- cubic CoAl(110)/cubic Si(110): r²SCAN+rVV10 with HSE06 band edges (remark: this method failed a lab check: a barrier's change between two metals on one substrate) electron Schottky barrier 0.52 eV, hole Schottky barrier 0.60 eV